Calculated properties

GFN1-xTB (tight binding) predicts that Si6SnC2Ge3 in Fmm2 has a volume of the conventional unit cell of 942.8 Å³, a number of formula units Z of 4 and a volume per atom of 19.64 Å³.